r2SCAN predicts that aluminum silicide (Al12Si) (Im-3) has a hull distance of 128 meV/atom, a cohesive energy Ec of 3.55 eV per atom, a density of states at the Fermi level of 0.41 per eV per atom, a γ_band of 12.6 mJ/(mol K²) and a mass per unit volume of 2.71 g cm⁻³.